Computed values

compound & symmetry & theory & mean atomic volume [Å3/atom] \\
\hline
intermetallic Hf$_2$Zn$_3$ & No. 63 & r2SCAN & 17.2 \\